DFT results

r2SCAN gives the (010) surface of MgZr3PdPt2Al2 (Amm2) (ending in Al over Pt) a work function φ of 4.59 eV.
r2SCAN gives the (001) surface of Zr4NbC4 (I4/m) (9.3 Å film) a work function φ of 3.41 eV.
r2SCAN predicts that a (11$\bar{2}$0)-oriented surface of LaRhSn (P$\bar{6}$2m) (La-terminated, with 3 Rh beneath) has a work function φ of 3.33 eV.
r2SCAN gives a (010)-oriented surface of Ti$_{10}$O$_{13}$ (C2/m) a work function φ of 2.30 eV.
r2SCAN+SOC predicts that the (100) surface of Ta3Mo (Pmma) (9.2 Å film) has a work function φ of 4.79 eV.
r2SCAN gives a (100)-oriented surface of RhTe$_2$ (Pa$\bar{3}$) a work function φ of 4.57 eV.
r2SCAN gives a (110)-oriented surface of Zr$_2$TiInN (P4/mmm) (terminated by a half-occupied layer of Zr, with TiInN beneath) a work function φ of 2.96 eV.
vdW-DF-cx gives the (110) surface of V4Mo5 (I4/mmm) (12.9 Å film) a work function φ of 4.40 eV.
WC gives the (001) surface of Mg2Au9 (C2/m) (6.2 Å film) a work function φ of 4.86 eV.
rMS-RPBEl gives a (101)-oriented surface of Mn$_2$Al (I4/mmm) (thickness t = 10.5 Å) (remark: doubtful) a work function φ of 3.85 eV.
HSE06 gives the (001) orthorhombic Sc3MnC3 surface (Cmcm, orthorhombic) (d_slab = 4.7 Å) a work function φ of 3.35 eV.
r2SCAN+rVV10 predicts that a (10$\bar{1}$)-oriented surface of CaAs$_2$P (P$\bar{1}$) has a work function φ of 4.71 eV.
r2SCAN predicts that a (110)-oriented surface of ScRh$_3$C (Pm$\bar{3}$m) (terminated by a half-occupied layer of Rh, with ScRhC beneath) has a work function φ of 4.00 eV.
r2SCAN gives a (101)-oriented surface of PrFeGe$_3$ (I4mm) (Ge-terminated, with Ge and Fe beneath) a work function φ of 4.84 eV.
r2SCAN+rVV10 predicts that a (101)-oriented surface of ScPtGe (Pnma) has a work function φ of 3.75 eV.
LDA predicts that a (100)-oriented surface of YTi$_2$Co$_2$ (I4/mmm) (thickness t = 12.3 Å) has a work function φ of 3.31 eV.
r2SCAN predicts that a (100)-oriented surface of BaPtP (P2$_1$3) (BaPt-terminated, with P beneath) has a work function φ of 2.64 eV.
r2SCAN predicts that the (10-11) surface of NiAs-type PtSb (P63/mmc) (ending in Pt over Sb) has a work function φ of 4.95 eV.
r2SCAN predicts that a (131)-oriented surface of PdCu$_4$ (Cmmm) has a work function φ of 4.65 eV.
r2SCAN predicts that a (100)-oriented surface of Sr$_2$Pt$_4$Si$_3$ (I$\bar{4}$m2) (thickness t = 6.2 Å) has a work function φ of 3.82 eV.
r2SCAN gives a (112)-oriented surface of YPtIn$_4$ (Cmcm) a work function φ of 4.12 eV.
r2SCAN gives a (10$\bar{1}$0)-oriented surface of V$_2$GeC (P6$_3$/mmc) (terminated by Ge (out of V$_2$Ge), with 2 V (out of V$_2$Ge) and 2 C beneath) a work function φ of 4.05 eV.
r2SCAN+SOC predicts that the (110) surface of PdCuAl2 (Fm-3m) (12.7 Å film) has a work function φ of 4.79 eV.
r2SCAN gives a (110)-oriented surface of SrAl$_3$ (Cmcm) a work function φ of 3.01 eV.
r2SCAN gives the (10-10) surface of Ba5Ga5Sn (P-6m2) (ending in half a plane of Ba over Ga) a work function φ of 2.17 eV.
r2SCAN+rVV10 predicts that a (0001)-oriented surface of La$_3$MgBi$_5$ (P6$_3$/mcm) has a work function φ of 3.94 eV.
PBEsol predicts that a (10$\bar{1}$2)-oriented surface of TiMnRu$_2$Si$_2$ (P$\bar{3}$m1) (spin polarisation off) has a work function φ of 4.22 eV.
HSEsol predicts that the (010) surface of NbSi2C3 (Imm2) (9.7 Å film) has a work function φ of 5.61 eV.
r2SCAN predicts that a (011)-oriented surface of Zr$_8$O$_3$N (P2/m) has a work function φ of 3.14 eV.
HSE06 gives a (100)-oriented film of W$_5$Mo$_4$ (~9 Å thick, outermost W replaced by Ta) a work function φ of 4.13 eV.
HSE06 predicts that the (11-20) surface of ScMoC2 (P63/mmc) (7.8 Å film) has a work function φ of 3.60 eV.
r2SCAN+SOC predicts that the (100) surface of PdAu (Pmma) (7.0 Å film) has a work function φ of 5.36 eV.